DFT results

## Ir<sub>8</sub>W (I4/mmm, #139)
r2SCAN results
interband contribution to ε<sub>2</sub> at 0.5 eV: 209
interband contribution to ε<sub>2</sub> at 0.75 eV: 105
interband contribution to ε<sub>2</sub> at 1 eV: 68
interband contribution to ε<sub>2</sub> at 1.25 eV: 48
interband contribution to ε<sub>2</sub> at 1.5 eV: 42
interband contribution to ε<sub>2</sub> at 2 eV: 48

## In<sub>2</sub>BiSbTe<sub>4</sub> (P2/m, #10)
r2SCAN+rVV10 results
interband contribution to ε<sub>2</sub> at 0.5 eV: 53
interband contribution to ε<sub>2</sub> at 0.75 eV: 90
interband contribution to ε<sub>2</sub> at 1 eV: 84
interband contribution to ε<sub>2</sub> at 1.25 eV: 83
interband contribution to ε<sub>2</sub> at 1.5 eV: 64
interband contribution to ε<sub>2</sub> at 2 eV: 22